DFT results

formula & symmetry & method & result \\
\hline
Na3As & P6/mmm & r2SCAN+rVV10 & unit cell volume (Z = 1) 129.5 Å³ \\
CuGaAlSbTe2 & Imm2 & r²SCAN & unit cell volume 335.8 Å³; number of atoms in the cell 12; volume per atom 27.98 Å³ \\
AlNaGe & P4/nmm & SCAN & unit cell volume (Z = 2) 125.3 Å³ \\
Zn$_7$Nb$_6$ & R$\bar{3}$m & PET-OMat-S (machine-learned potential) & unit cell volume (hexagonal axes) 619.4 Å³; number of atoms in the cell 39 \\
strontium indium sulfide & Cccm & PBE & unit cell volume (Z = 4) 752.4 Å³ \\
niobium diarsenide & C2/m & r²SCAN & unit cell volume (12 atoms) 218.6 Å³ \\
rhombohedral Zn$_2$SnHfO$_6$ & R3, rhombohedral & MACE-MPA-0 (machine-learned potential) & unit cell volume (hexagonal axes, 30 atoms) 357.4 Å³; volume per atom 11.91 Å³ \\
InBiSb$_2$S$_6$ & R3m & LDA & unit cell volume (hexagonal axes, Z = 3) 682.2 Å³ \\